DFT results

Task: estimate the r2SCAN result for tetragonal Y3Rh2B2N3 (space group I4/mmm).
Answer: cell volume 262.8 Å³ and number of atoms in the cell 20

Q: What does optB86b-vdW give for orthorhombic CaSnI4 (space group Pmm2)?
A: The cell volume is 245.8 Å³ and the number of formula units Z is 1.

Q: What does MACE-MPA-0 (machine-learned potential) give for tetragonal Ca2RhO4 (space group I4/mmm)?
A: The cell volume (Z = 2) is 181.2 Å³ and the volume per atom is 12.94 Å³.

Q: What does rVV10 give for Pt3TeS3Se2 (space group P3m1)?
A: The cell volume (9 atoms) is 188.3 Å³.

Q: What does PET-OMAD-S (machine-learned potential) give for triclinic Zn4C4PN7 (space group P1)?
A: The cell volume (Z = 1) is 224.5 Å³.

Q: What does TM give for rhombohedral RbYS2 (space group R3m)?
A: The cell volume (hexagonal axes) is 323.5 Å³ and the number of atoms in the cell is 12.

Task: estimate the PBEsol result for Ca4Ti3O10 (space group I4/mmm).
Answer: cell volume (Z = 2) 396.6 Å³

Task: estimate the r2SCAN result for tetragonal Pd14ZnAl (space group P4/mmm).
Answer: cell volume 235.2 Å³ and number of atoms in the cell 16

Task: estimate the PBEsol result for tetragonal CsLiHgTe2 (space group I-4m2).
Answer: cell volume (Z = 2) 325.4 Å³

Task: estimate the PBE result for hexagonal Ba3ReH7 (space group P63/mmc).
Answer: cell volume (Z = 2) 414.7 Å³

Q: What does r2SCAN give for monoclinic Al13O20 (space group C2/m)?
A: The cell volume (66 atoms) is 632.3 Å³.

Q: What does PET-MAD-S 1.6+D3(BJ) (machine-learned potential) give for triclinic gallium orthoniobate (space group P1)?
A: The cell volume (Z = 4) is 301.4 Å³.

Q: What does HSE03 give for orthorhombic ordered In0.5Ga0.5As0.75Sb0.25 (space group Amm2)?
A: The cell volume (16 atoms) is 436.4 Å³.

Q: What does r2SCAN give for orthorhombic LaPtAu3 (space group Imm2)?
A: The cell volume is 211.1 Å³ and the number of atoms in the cell is 10.

Q: What does r2SCAN+rVV10 give for Pb2O3 (space group Pnma)?
A: The cell volume is 296.4 Å³, the number of formula units Z is 4 and the volume per atom is 14.82 Å³.

Q: What does PET-OMAD-S+D3(BJ) (machine-learned potential) give for orthorhombic iodine(V) fluoride (space group Cmc21) (remark: doubtful: it relaxed to a cell whose proportions differ from the given one's by over 8%)?
A: The cell volume is 403.2 Å³, the number of atoms in the cell is 24 and the volume per atom is 16.80 Å³.

Q: What does HSE06 give for tetragonal Sc4BiSb3Te4 (space group I4mm)?
A: The cell volume (Z = 2) is 654.0 Å³.

Q: What does r2SCAN give for Ti7Rh (space group Immm)?
A: The cell volume (Z = 2) is 264.2 Å³.

Q: What does r2SCAN give for Mn2OsSi (space group F-43m) (remark: not the ground state; doubtful: the run may have ended in a false, metastable or unconverged electronic or spin state)?
A: The cell volume is 213.8 Å³ and the number of atoms in the cell is 16.

Task: estimate the r2SCAN+rVV10 result for Cs3Ca2MgBi3 (space group Cmme).
Answer: cell volume 1517 Å³ and number of formula units Z 4

Task: estimate the r2SCAN result for Ta2Si2C5 (space group P-3m1).
Answer: cell volume 98.46 Å³ and number of formula units Z 1

Task: estimate the r2SCAN result for cubic SrCd2 (space group Fd-3m).
Answer: cell volume 665.0 Å³ and number of formula units Z 8

Task: estimate the AM05 result for cubic barium aluminum tantalate (space group Fm-3m).
Answer: cell volume 506.3 Å³, number of formula units Z 4 and volume per atom 12.66 Å³

Task: estimate the r2SCAN result for PtCuGa4 (space group P4/mmm).
Answer: cell volume 99.69 Å³ and number of atoms in the cell 6

Task: estimate the PBEsol result for La3Ge7 (space group Cmmm).
Answer: cell volume (Z = 2) 451.4 Å³

Q: What does PBEsol give for orthorhombic LiMgFeO3 (space group Imm2) (remark: doubtful: it relaxed to a cell whose proportions differ from the given one's by over 8%)?
A: The cell volume (12 atoms) is 107.4 Å³.

Task: estimate the r2SCAN result for Mo2O4(P2O7) (space group Pnma).
Answer: cell volume (Z = 4) 850.8 Å³ and volume per atom 14.18 Å³

Q: What does SCAN give for rock-salt sodium iodide?
A: The cell volume is 265.1 Å³ and the number of formula units Z is 4.

Q: What does PET-OMAD-S+D3(BJ) (machine-learned potential) give for hexagonal CsBaSb (space group P63/mmc)?
A: The cell volume is 227.2 Å³ and the number of atoms in the cell is 6.

Q: What does r2SCAN give for MgHf5Rh6 (space group Immm)?
A: The cell volume is 405.8 Å³ and the number of atoms in the cell is 24.

Q: What does PET-OMat-S (machine-learned potential) give for orthorhombic Cr3Au5 (space group Cmmm) (remark: not the ground state)?
A: The cell volume (16 atoms) is 274.6 Å³.

Q: What does PBEsol give for rhombohedral InAlGa2O6 (space group R3)?
A: The cell volume (hexagonal axes) is 303.8 Å³, the number of formula units Z is 3 and the volume per atom is 10.13 Å³.